CdSb2Sn2 (I41/amd) by r2SCAN+rVV10 => enthalpy of formation -0.02 eV per atom
PPd3 (Pnma) by PBEsol => enthalpy of formation -0.54 eV per atom
Au2CuSc3Zn3 (P-62m) by r²SCAN => enthalpy of formation -0.58 eV per atom
MnRhRuSb (F-43m) by r²SCAN => enthalpy of formation -0.37 eV per atom
CaNiSi2 (Cmcm) by SCAN (remark: doubtful: it includes the strain energy of another functional's geometry) => enthalpy of formation -0.61 eV per atom
B4Cr2InTa (Pmmm) by RPA@r2SCAN => enthalpy of formation -0.37 eV per atom
BaGa2Pd2Sn4Sr (Amm2) by rMS-RPBEl (remark: doubtful: it includes the strain energy of another functional's geometry) => enthalpy of formation -0.66 eV per atom
HfTaB3 (Cmcm) by r²SCAN => enthalpy of formation -0.99 eV per atom
Ga3Ir2Sc3 (P-62m) by r²SCAN => enthalpy of formation -0.77 eV per atom
EuCm3V4O16 (C222) by r²SCAN => enthalpy of formation -3.12 eV per atom
Bi4O3(BO3)2 (P21/c) by LDA => enthalpy of formation -1.93 eV per atom
Bi2Fe2Ga2O9 (Pbam) by r2SCAN+U => enthalpy of formation -1.75 eV per atom
Eu3InP3 (Pnma) by r2SCAN+rVV10 => enthalpy of formation -1.20 eV per atom
BaCdO7V2 (Pnma) by r²SCAN => enthalpy of formation -2.61 eV per atom
C2CuGaZr4 (P-6m2) by HSE06 (remark: doubtful: it includes the strain energy of another functional's geometry) => enthalpy of formation -0.66 eV per atom
WAlO4 (P21/c) by LDA (remark: doubtful: it includes the strain energy of another functional's geometry) => enthalpy of formation -2.77 eV per atom
Na2Ba9Ni4O18 (P321) by r²SCAN => enthalpy of formation -2.10 eV per atom
Cu2Sb4Sr3 (C2/m) by r2SCAN+rVV10 => enthalpy of formation -0.74 eV per atom
ErLi3Se6Tb2 (C2/m) by r²SCAN => enthalpy of formation -1.96 eV per atom
Pr2O2Se (P-3m1) by r²SCAN => enthalpy of formation -3.43 eV per atom
Al3Cu2Pt (P4/mmm) by PBEsol => enthalpy of formation -0.45 eV per atom
V3BrF7 (P42/mmc) by r2SCAN+U => enthalpy of formation -2.81 eV per atom
rock-salt NTi (Fm-3m) by vdW-DF2 => enthalpy of formation -1.68 eV per atom [experiment: formation enthalpy = -337.86 kJ/mol (298 K)]
C4MgSi4 (R-3m) by HSEsol => enthalpy of formation -0.22 eV per atom
Nb4HgC2As (P-6m2) by r²SCAN => enthalpy of formation -0.62 eV per atom
Cu3InLa3 (Cmcm) by r²SCAN => enthalpy of formation -0.29 eV per atom
Al2As3Ga2P (Pmm2) by r²SCAN => enthalpy of formation -0.56 eV per atom
Cu4NiPt5 (P4/mmm) by PET-OMat-S (machine-learned potential) => enthalpy of formation -0.12 eV per atom
AlIrNiTa (R3m) by AM05 (remark: doubtful: it includes the strain energy of another functional's geometry) => enthalpy of formation -0.57 eV per atom
Cu5MnO4 (P4/mmm) by r2SCAN+U => enthalpy of formation -0.72 eV per atom
BeCoFeTa (F-43m) by r²SCAN => enthalpy of formation -0.11 eV per atom
ClI2Sb (Imm2) by r2SCAN+rVV10 => enthalpy of formation -0.57 eV per atom